With HSE06, we obtain for bixbyite Al₂O₃ [Ia-3] a formation enthalpy of -3.12 eV/atom. As measured, Al2O3 (corundum, R-3c) has a formation enthalpy of -1675.7 kJ/mol (single crystal, 298.15 K, combustion calorimetry).
Calculations on LuGa(BO3)2 [R-3] with PBE yield a formation enthalpy of -2.57 eV/atom.
Calculations on Cs₃Co₃FeO₈ [P-4] with PBE+U yield a formation enthalpy of -1.42 eV/atom.
With r2SCAN, we obtain for NaLiAg₂O₂ [Ibam] a formation enthalpy of -0.96 eV/atom.
With r2SCAN, we obtain for MnHg [Pnma] a formation enthalpy of 0.09 eV/atom. Experimentally, MnHg (Pm-3m) has a formation enthalpy of -1 kcal/mol, or -0.0217 eV/atom.
Calculations on TcP3 [P21/m] with r2SCAN yield a formation enthalpy of -0.28 eV/atom.
With r2SCAN, we obtain for Ni₃ZnB₂ [P6₂22] a formation enthalpy of -0.25 eV/atom.
With r2SCAN+rVV10, we obtain for K₂MnS₂ [Ibam] a formation enthalpy of -1.35 eV/atom.
Calculations on Ti₃NbH₈ [Pm-3m] with PBEsol yield a formation enthalpy of -0.55 eV/atom.
Calculations on CdHgTe₂ [P3m1] with PBE yield a formation enthalpy of -0.32 eV/atom.
Calculations on LaYSc [I4mm] with r2SCAN yield a formation enthalpy of 0.08 eV/atom.
With r2SCAN, we obtain for Li₄WO₅ [I4] a formation enthalpy of -2.36 eV/atom.
Calculations on LaLuO2F2 [P2/c] with PBEsol yield a formation enthalpy of -3.85 eV/atom.
Calculations on CdPb [P-6m2] with PET-MAD-S 1.6 (machine-learned potential) yield a formation enthalpy of 0.09 eV/atom.
Calculations on Y₂CuO₂I₃ [P2₁/m] with r2SCAN+rVV10 yield a formation enthalpy of -2.30 eV/atom.
With r2SCAN, we obtain for ScAl₂CON [R-3m] a formation enthalpy of -1.81 eV/atom.
Calculations on Sr₂Fe₃RhSi₄ [P-4m2] with r2SCAN yield a formation enthalpy of -0.42 eV/atom.
Calculations on Li₂Cu₃Si [R-3m] with r2SCAN+rVV10 yield a formation enthalpy of -0.18 eV/atom.
Calculations on Y₄Ir₇Ga₆ [Im-3m] with PBE yield a formation enthalpy of -0.75 eV/atom.
With r2SCAN, we obtain for NaLiCuSb [F-43m] a formation enthalpy of -0.36 eV/atom.
With r2SCAN+rVV10, we obtain for Rb4AuCl3 [P4/mmm] a formation enthalpy of -1.76 eV/atom.
With PBEsol, we obtain for K₂Pb₂S₃ [I2₁3] a formation enthalpy of -0.77 eV/atom.
With r2SCAN, we obtain for YCuO₃ [P6₃/mmc] a formation enthalpy of -2.23 eV/atom.
Calculations on beta-As2Te3 [R-3m] with vdW-DF3-opt2 yield a formation enthalpy of -0.01 eV/atom. In the lab, As2Te3 (C2/m) shows a formation enthalpy of -9 kcal/mol (298 K).
Calculations on LiCaC₂N [C2/m] (spin polarization neglected) with r2SCAN yield a formation enthalpy of -0.55 eV/atom.
With r2SCAN+D3(BJ), we obtain for GaAl2P2Sb [Cm] (remark: doubtful: it includes the strain energy of another functional's geometry) a formation enthalpy of -0.45 eV/atom.
Calculations on YCuSn [P6₃mc] with r2SCAN yield a formation enthalpy of -0.67 eV/atom.
With r2SCAN, we obtain for TaRhCo₂ [P4/mmm] a formation enthalpy of -0.24 eV/atom.
Calculations on KTeF₅ [Pbcm] with r2SCAN yield a formation enthalpy of -2.58 eV/atom.
With r2SCAN+rVV10, we obtain for B₂P₃ [Pm] a formation enthalpy of -0.37 eV/atom.
With PBEsol, we obtain for TiNbB [P3m1] a formation enthalpy of -0.25 eV/atom.
With HSE06, we obtain for CsCoO2 [I-42d] a formation enthalpy of -1.38 eV/atom.